A neutral missing Gd atom in Gd2Zn(SO4)2(TeO3)2 (P-1) (Gd-rich) was studied in r²SCAN, where its Δμ_tot equals -8 Bohr magnetons.

Na3LiH4 (Cmmm) was studied in r²SCAN, where its 1s orbital population per H atom (occupied states) equals 1.6 and its DOS-weighted average of E − E_VBM over occupied H 1s states equals -1.08 eV.